{"formula": "Sr2MgSbAs", "sg": "Cmc21, no. 36", "xc": "HSE06 with spin–orbit coupling", "undoped conductivity over relaxation time (a, 900 K) [×10¹⁸ per Ω m s]": 0.0031, "undoped conductivity over relaxation time (b, 900 K) [×10¹⁸ per Ω m s]": 0.00042, "undoped conductivity over relaxation time (c, 900 K) [×10¹⁸ per Ω m s]": 0.00089}